Y2Ir4GeSi3 (space group P-4m2) / r²SCAN / field gradient Vzz (Y) 4.16 ×10²¹ V/m² / field gradient's asymmetry (Y) 0.16 / field gradient Vzz (Ge) -4.50 ×10²¹ V/m² / field gradient's asymmetry (Ge) 0.00 / quadrupole coupling size (Ge) 21.3 MHz / highest NQR line (Ge) 3.55 MHz
Cu₂GaTi(110) slab (space group Fm3̄m), t_film = 6.3 Å / r²SCAN+D3(BJ)-ATM / work function 4.63 eV
CaAsP2 (space group P-1) / r²SCAN / formation energy -0.72 eV per atom
GeHfMo (space group Pnma), +1.5% strain along [010], no Poisson relaxation / r²SCAN / density of states within about 0.4 eV of the Fermi level 0.418 states/eV per atom / energy relative to the unstrained cell 2.871 meV/atom / uniaxial stress, positive in tension 3.560 GPa
potassium bismuth sulfide (space group R3̄m), Ba_K center, in the growth regime where the defect forms most readily / r²SCAN+rVV10 with HSE06 band edges / formation energy with Fermi level in mid gap -0.22 eV
Bi2MnSe4 (space group C2/m) / r²SCAN+rVV10 / energy above hull 48 meV/atom / cohesive energy 3.30 eV/atom / density 7.00 g/cm³ / formation energy with spin-orbit coupling -0.455 eV/atom
MoSeS (space group P-6m2), interstitial S, in the growth that favours it most / r²SCAN+rVV10 with HSE06 band edges (remark: further charges may be stable) / formation energy with Fermi level in mid gap 3.43 eV
Ga₄La₂MnPt₃ (space group P4̄m2) / r²SCAN / resistivity times mean free path along worst axis 43.3 ×10⁻¹⁶ Ω m²
K2SrCd2S4 (space group C2/m) / r²SCAN / highest zone-centre vibration of the computed cell 299.5 cm⁻¹
C₆H₁₂AgN₂O₈ (space group P1̄), pressurized to 2 GPa / HSE06+D3(BJ) / calculated band gap 0.00 eV
BeZnSn2As4 (space group I-4), Li on Be's site / r²SCAN with HSE06 band edges / transition level above valence band (0/-1) 0.03 eV / transition level below conduction band (0/-1) 1.12 eV
ordered ZrSe₁.₅Te₀.₅ (space group Cm), nanosheet, 1 layer thick / r²SCAN+D3(BJ) / calculated band gap 0.25 eV